FeAs2P2 (space group C2221, No. 20)
functional: r2SCAN
mass density: 5.61 g/cm3
ΔE vs. competing phases: 150 meV atom⁻¹
atomisation energy per atom: 3.54 eV atom⁻¹

Rb2NaGaBi2 (space group Ibam, No. 72)
functional: PBE
mass density: 4.91 g/cm3
ΔE vs. competing phases: -36 meV atom⁻¹
atomisation energy per atom: 2.08 eV atom⁻¹

Mn10Fe10B19 (space group P1, No. 1)
functional: r2SCAN
mass density: 6.67 g/cm3
ΔE vs. competing phases: 30 meV atom⁻¹
atomisation energy per atom: 5.39 eV atom⁻¹
DOS(EF): 0.42 per eV per atom

VFeP (space group Pnma), no spin
functional: r2SCAN
mass density: 6.81 g/cm3
atomisation energy per atom: 4.95 eV atom⁻¹
DOS(EF): 0.328 per eV per atom

K2Cd3Pb (space group P63/mmc, No. 194)
functional: PBE
mass density: 5.40 g/cm3
ΔE vs. competing phases: 29 meV atom⁻¹
atomisation energy per atom: 1.28 eV atom⁻¹
DOS(EF): 0.61 per eV per atom

pyrite-type OsS2
functional: r2SCAN
mass density: 9.42 g/cm3
ΔE vs. competing phases: -496 meV atom⁻¹
atomisation energy per atom: 5.17 eV atom⁻¹
measured: density = 9.47 g/cm³ (cubic), cohesive energy = 5.19 eV per atom

Sr2ScTaO6 (space group P21/c)
functional: r2SCAN
mass density: 6.30 g/cm3
ΔE vs. competing phases: -77 meV atom⁻¹
atomisation energy per atom: 6.76 eV atom⁻¹

SrCu3 (space group R-3m, No. 166), spin polarization neglected
functional: r2SCAN
mass density: 5.85 g/cm3
atomisation energy per atom: 3.43 eV atom⁻¹
DOS(EF): 0.348 per eV per atom

RbAlO2 (space group Fd-3m, No. 227)
functional: PBE
mass density: 3.59 g/cm3
ΔE vs. competing phases: 17 meV atom⁻¹
atomisation energy per atom: 5.10 eV atom⁻¹

RbNbB2O6 (space group Cm, No. 8)
functional: r2SCAN
mass density: 3.43 g/cm3
atomisation energy per atom: 6.33 eV atom⁻¹

La2Mg3Al (space group R-3m, No. 166)
functional: r2SCAN
mass density: 3.95 g/cm3
ΔE vs. competing phases: 14 meV atom⁻¹
atomisation energy per atom: 3.01 eV atom⁻¹
DOS(EF): 0.66 per eV per atom

W2Ta (space group P-3m1, No. 164)
functional: PBEsol
mass density: 18.74 g/cm3
mean distance to the closest neighbouring atom: 2.753 Å
lattice parameter a: 4.506 Å
c-axis lattice parameter: 2.765 Å
average distance from the Ta site to its 8 nearest neighbors: 2.766 Å

Cs2TiF6 (space group P-3m1, No. 164)
functional: r2SCAN
mass density: 4.27 g/cm3
ΔE vs. competing phases: -49 meV atom⁻¹
atomisation energy per atom: 4.81 eV atom⁻¹
measured: density = 4.1 g/cm³

La2Re2Ga2C (space group C2/m, No. 12)
functional: r2SCAN
mass density: 9.75 g/cm3
ΔE vs. competing phases: 33 meV atom⁻¹
atomisation energy per atom: 5.63 eV atom⁻¹
DOS(EF): 0.32 per eV per atom

HfSiO4 (space group Cmcm, No. 63)
functional: PBE
mass density: 6.58 g/cm3
ΔE vs. competing phases: 145 meV atom⁻¹
atomisation energy per atom: 6.90 eV atom⁻¹
measured: HfSiO4 (hafnon, I41/amd): density = 6.97 g/cm³ (calculated from X-ray cell, synthetic)

TiCu2 (space group I4/mmm, No. 139)
functional: r2SCAN
mass density: 7.35 g/cm3
ΔE vs. competing phases: 11 meV atom⁻¹
atomisation energy per atom: 4.27 eV atom⁻¹
DOS(EF): 0.30 per eV per atom